DFT results

| compound | symmetry | system | method | result |
|---|---|---|---|---|
| MgGeP₂O₈ | C2/m | -2% strain applied along the [001] axis | r2SCAN+D3(BJ) | lowest optical phonon at the zone centre (negative if imaginary) 183.7 cm⁻¹; mean electronic relative permittivity 2.941; long-wavelength refractive index (mean over directions) 1.715 |
| TaIrSi | F-43m | -3% strain applied along the [111] axis | r2SCAN | lowest optical phonon at the zone centre (negative if imaginary) 201.8 cm⁻¹ |
| Hf3ScP4 | P3m1 | - | r2SCAN | lowest optical phonon at the zone centre (negative if imaginary) 82.38 cm⁻¹ |
| Ba₂SeH₂ | P-3m1 | under an applied pressure of 2 GPa | r2SCAN | lowest optical phonon at the zone centre (negative if imaginary) 75.59 cm⁻¹; mean electronic relative permittivity 4.169; long-wavelength refractive index (mean over directions) 2.042; birefringence (extraordinary less ordinary index) -0.006 |